Computed values

LaNi2In2 in #12 was studied in r2SCAN, where its average QTAIM charge of La equals 1.41 e, its average QTAIM charge of Ni equals -0.64 e and its average QTAIM charge of In equals -0.07 e.
Within PBE0, a Ga–Al defect pair (Ga_{Ge}–Al_{Ge}) in rutile GeO2 in #136 is found to have a (−/0) CTL above the VBM of 0.63 eV and a (2−/−) CTL above the VBM of 1.23 eV.
LiYCo2Al2 in Imm2 (double counting: fixed, bands: r2scan, kelvin: 600) was studied in r2SCAN+DMFT at 600 K with a fixed double counting, where its percentage of magnetic-ion-derived states at the poorer edge of the DMFT gap E_g, reported as 0 if E_g is zero or set by a wide band equals 0.00 %.
FeNi3 in #123 (in the FePt3 lattice) was studied in PBEsol+DMFT, where its largest persistent d-electron local moment in the paramagnet equals 2.883 μ_B and its maximum short-time (τ = 0) d-shell moment equals 2.987 μ_B.
Within r2SCAN+rVV10, Rb12GaGe4VS18 in #8 is found to have a mass density of 3.10 g/cm³ and an E_coh per atom of 3.65 eV atom⁻¹.
Within r2SCAN, Sc12Co5Ga in Immm is found to have a ΔE_f of -0.24 eV atom⁻¹.
Within r2SCAN, Sr2Zn2AsP2 in #12 is found to have an elastic stiffness constant C11 of 116 GPa, an elastic stiffness constant C12 of 27.1 GPa, an elastic stiffness constant C13 of 30.6 GPa, an elastic stiffness constant C22 of 123 GPa, an elastic stiffness constant C23 of 36.6 GPa and an elastic stiffness constant C33 of 107 GPa.
Zr4AuIn3 in #123 was studied in PBEsol, where its lowest optical-branch frequency at the BZ center (negative for an imaginary mode) equals 54.27 cm⁻¹, its ab-plane electron-phonon resistivity at 300 K equals 18.03 μΩ-cm, its ρ_c (phonon-limited, 300 K) equals 65.64 μΩ-cm and its electron mean free path λ (300 K) equals 7.283 nm.